Simulation summary

GaInZn₂Rh₄ (P4/mmm)
functional: r²SCAN
average atomic basin volume of rhodium from Bader analysis: 16.6 Å3
average atomic basin volume of zinc from Bader analysis: 10.7 Å3
average atomic basin volume of indium from Bader analysis: 13.8 Å3
average atomic basin volume of gallium from Bader analysis: 11.1 Å3

Li2HgS2 (C2/m)
functional: r²SCAN
average atomic basin volume of lithium from Bader analysis: 3.7 Å3
average atomic basin volume of mercury from Bader analysis: 31.9 Å3
average atomic basin volume of sulfur from Bader analysis: 36.4 Å3

Pt₂LaSr (Amm2)
functional: r²SCAN
average atomic basin volume of strontium from Bader analysis: 18.3 Å3
average atomic basin volume of lanthanum from Bader analysis: 22.8 Å3
average atomic basin volume of platinum from Bader analysis: 30.8 Å3

NiFe₂MgC (P4/mmm)
functional: r²SCAN
average atomic basin volume of magnesium from Bader analysis: 5.4 Å3
average atomic basin volume of iron from Bader analysis: 14.0 Å3
average atomic basin volume of nickel from Bader analysis: 14.5 Å3
average atomic basin volume of carbon from Bader analysis: 9.4 Å3

Mo₂La₃O₁₀ (P1)
functional: r²SCAN+U
average atomic basin volume of lanthanum from Bader analysis: 18.3 Å3
average atomic basin volume of molybdenum from Bader analysis: 10.0 Å3
average atomic basin volume of oxygen from Bader analysis: 14.1 Å3

V₃MgO₆ (P1)
functional: r²SCAN+U
average atomic basin volume of magnesium from Bader analysis: 4.9 Å3
average atomic basin volume of vanadium from Bader analysis: 7.9 Å3
average atomic basin volume of oxygen from Bader analysis: 13.9 Å3

FeCrO2F2 (Pmm2)
functional: r²SCAN+U+rVV10
average atomic basin volume of iron from Bader analysis: 7.6 Å3
average atomic basin volume of chromium from Bader analysis: 7.8 Å3
average atomic basin volume of oxygen from Bader analysis: 11.8 Å3
average atomic basin volume of fluorine from Bader analysis: 13.2 Å3

FeNa₂IO₆ (P2₁/c)
functional: r²SCAN
average atomic basin volume of sodium from Bader analysis: 7.6 Å3
average atomic basin volume of iron from Bader analysis: 7.5 Å3
average atomic basin volume of iodine from Bader analysis: 8.3 Å3
average atomic basin volume of oxygen from Bader analysis: 13.0 Å3

IrMg₃Si₃ (C2/m)
functional: r²SCAN
average atomic basin volume of magnesium from Bader analysis: 6.3 Å3
average atomic basin volume of iridium from Bader analysis: 29.4 Å3
average atomic basin volume of silicon from Bader analysis: 24.4 Å3

Nb3As (P42/n)
functional: r²SCAN
average atomic basin volume of niobium from Bader analysis: 16.7 Å3
average atomic basin volume of arsenic from Bader analysis: 19.4 Å3

Ir₃Mn (Pmm2)
functional: r²SCAN
average atomic basin volume of manganese from Bader analysis: 9.5 Å3
average atomic basin volume of iridium from Bader analysis: 15.5 Å3

Mg₄Se₃S (R3m)
functional: r²SCAN+rVV10
average atomic basin volume of magnesium from Bader analysis: 6.7 Å3
average atomic basin volume of selenium from Bader analysis: 44.5 Å3
average atomic basin volume of sulfur from Bader analysis: 40.9 Å3

TlMgBa (P4/nmm)
functional: r²SCAN
average atomic basin volume of barium from Bader analysis: 34.1 Å3
average atomic basin volume of magnesium from Bader analysis: 11.3 Å3
average atomic basin volume of thallium from Bader analysis: 57.2 Å3

AlGa₃Ir₄ (P4/mmm)
functional: r²SCAN
average atomic basin volume of iridium from Bader analysis: 19.1 Å3
average atomic basin volume of gallium from Bader analysis: 9.8 Å3
average atomic basin volume of aluminum from Bader analysis: 4.2 Å3

AlRbSi (P4/nmm)
functional: r²SCAN
average atomic basin volume of rubidium from Bader analysis: 30.6 Å3
average atomic basin volume of aluminum from Bader analysis: 9.8 Å3
average atomic basin volume of silicon from Bader analysis: 41.0 Å3

C₁₈H₂₀Cu₂I₂N₂O₄S₂ (P-1)
functional: r²SCAN+rVV10
average atomic basin volume of iodine from Bader analysis: 43.2 Å3